Simulation summary

Ta0.75Cr0.25B2 (space group P6/mmm), random solid solution by r²SCAN -> mean absolute spin magnetic moment within Cr atomic spheres 2.54 μB
Ag3VF8 (space group C222) by r²SCAN (remark: has imaginary modes) -> maximum imaginary frequency in the phonon spectrum (given as negative) -69 cm⁻¹
Al1 Cr1 Ge1 O6 (space group P42nm) by r²SCAN+U (remark: may be too low, without LO-TO splitting) -> ω_max 805 cm⁻¹
Mn1 Si2 V1 Y1 (space group I-4m2) by r²SCAN -> electron occupation of the 3p subshell per silicon atom 3.2, centre of gravity of the occupied Si 3p states with respect to the Fermi energy -3.23 eV
ThTc2Si2 (space group I4/mmm) by r²SCAN -> DOS at the Fermi level 0.89 per eV per atom
Cu2 H4 Rb1 Tl1 (space group F-43m) by r²SCAN0 -> calculated lowest direct bandgap 3.197 eV
V3Ag (space group Cmmm) by r²SCAN -> L* 80, CIELAB a* (+ red, − green) 0.00, b* 3, C* value in CIELAB color space 3
C7H8CuIN2O2 (space group P-1) by r²SCAN+rVV10 shifted to the HSE06 gap -> refractive index at 589 nm in a direction 40° from the a axis 1.77, n(589 nm) at 35° from c 2.06, real part of the refractive index at 589 nm with the electric field 37° off the b axis 2.17
Al2 Se1 Th2 (space group R-3m) by r²SCAN+rVV10 -> real part of the dielectric constant at a wavelength of 633 nm -2.3, imaginary part of the dielectric function at 633 nm 14
stannous monofluorophosphate (space group P21/c), point defect Pr_Sn, growth conditions giving the lowest defect formation energy by r²SCAN+rVV10 with HSE06 band edges -> formation energy in the +1 charge state with the Fermi level at the valence band maximum -0.15 eV, formation energy in the 0 charge state with the Fermi level at the valence band maximum 2.94 eV, formation energy in the -1 charge state with the Fermi level at the valence band maximum 7.19 eV
VP/ZnO(000-1) by r²SCAN -> interfacial energy per unit area (γ_int) -0.72 J m⁻²
rhodium(IV) fluoride (space group P21/c) by r²SCAN+rVV10 (remark: may be too low, without LO-TO splitting) -> ω_max 716 cm⁻¹
Al1 Nb1 Ru2 (space group P4/mmm), (100)-plane biaxial strain: -1.5%, cell clamped out of plane by r²SCAN -> electronic density of states near the Fermi level (within about 0.2 eV) 0.281 states/eV per atom, average electron speed at the Fermi level 4.818 10⁵ m/s, strain energy 12.74 meV atom⁻¹, avg. in-plane stress (+ = tension) -9.202 GPa
Al16 Pd7 Zr6 (space group Fm-3m) by r²SCAN -> mass density 6.05 g/cm³, energy relative to competing phases -25 meV atom⁻¹, atomization energy per atom 4.95 eV atom⁻¹, density of states at the Fermi energy 0.26 per eV per atom
As4 Ge1 Te7 (space group P-3m1) by r²SCAN with spin–orbit coupling (remark: The undoped crystal's own electrons and holes change the coefficient by 10 μV/K or more up to 10¹⁸ per cm³ at 300 K, up to 10¹⁹ at 600 K and up to 10²⁰ at 900 K, and the second set's often at heavier doping and lower temperature too. Those values, of which some even have their sign reversed, hang on the gap, and on giving electrons and holes the same relaxation time. r2SCAN usually makes a gap too narrow) -> undoped conductivity σ along lattice vector a divided by scattering time τ at 300 K 0.18 ×10¹⁸ per Ω m s, undoped conductivity σ along lattice vector a divided by scattering time τ at 600 K 1.8 ×10¹⁸ per Ω m s
PdPtCuSn (space group F-43m) by r²SCAN -> unscreened free-carrier plasma energy ħω_p 7.62 eV, energy of the lowest plasmon mode 13.10 eV, localized surface plasmon resonance quality factor −ε_1/ε_2 at 633 nm 0.77, total solar absorptance of an opaque surface 30 %, luminous transmittance of a 10 nm thick film 48 %, ⟨ε_2^inter⟩ (800–2500 nm) 8.9
Nb2 S5 (space group C2/m) by PBEsol -> average distance from the S site to the atoms in its nearest-neighbour shell 2.379 Å
Al2 Ba3 O9 Zr1 (space group P-3m1) by r²SCAN -> electronic density of states near the Fermi level (within about 0.4 eV) 0.720 states/eV per atom, frequency of the highest optical mode at Γ in the computed cell 713.8 cm⁻¹
Er(0001)/BaAg2(112) by r²SCAN+rVV10 -> W_sep 1.86 J m⁻², closest atomic contact across the interface 2.89 Å, contact potential V_c 0.55 eV
Fe2 Ir1 W1 (space group P4/mmm) by r²SCAN -> average volume per atom 13.2 A^3/atom
TiAl2 (space group Cmmm) by r²SCAN -> ω_max 388 cm⁻¹, average phonon frequency ⟨ω⟩ 264 cm⁻¹, first-moment Debye temperature 506 K, largest gap in the phonon spectrum 0 cm⁻¹, vibrational energy at 0 K 49.1 meV atom⁻¹, specific heat at constant volume at 298 K 0.639 kJ/(kg K)
Ag2 F6 Mn1 (space group P-3) by r²SCAN+U -> ΔE_f -2.01 eV atom⁻¹
Be2 Cl8 Cs3 Na1 (space group P-3m1) by r²SCAN+rVV10 -> energy above the convex hull 11 meV atom⁻¹, atomization energy per atom 3.67 eV atom⁻¹, mass density 3.05 g/cm³
HfNbAg2Ge4 (space group P4mm) by r²SCAN -> main component V_zz of the EFG tensor at Hf 6.42 ×10²¹ V/m², asymmetry parameter η of the Hf EFG tensor 0.00, absolute value of eQV_zz/h at the hafnium nucleus 523 MHz, highest nuclear quadrupole resonance frequency of hafnium 112 MHz, main component V_zz of the EFG tensor at Nb -2.14 ×10²¹ V/m², asymmetry parameter η of the Nb EFG tensor 0.00
Ni3CuAl4 (space group Pmmm), neutral Ni-on-Cu antisite, 32-atom cell by HSE06 -> electronic density of states near the Fermi level (within about 0.4 eV) 0.256 states/eV per atom
Na2TbTmSe4 (space group P2/m) by r²SCAN+rVV10 -> electron occupation of the 5d subshell per terbium atom 1.8, electron occupation of the 5d subshell per thulium atom 1.8, electron occupation of the 4p subshell per selenium atom 4.9, occupied Se 4p band center relative to the valence band maximum -1.75 eV
germanium(IV) selenide (space group Fdd2), (010) facet, Se-terminated, with Se and Ge beneath, from the bulk band edges by HSE06 -> conduction band minimum below the vacuum level 3.91 eV
Al5 Rh4 Ti1 (space group P4/mmm) by PBEsol -> electronic density of states near the Fermi level (within about 0.2 eV) 0.340 states/eV per atom
amorphous Si55Al34Mg11 oxide by r²SCAN+rVV10 (remark: a learned potential made the glass) -> ρ 2.56 g/cm³
Al1 Ca3 O12 Tb1 Ti3 (space group Ibca), (001) facet by r²SCAN -> specific surface energy 1.29 J m⁻²
C3S (space group P63mc) by r²SCAN -> specific heat at constant volume at 298 K 0.733 kJ/(kg K)
La2 Mg1 S4 (space group I-42d) by r²SCAN -> average volume per atom 23.1 A^3/atom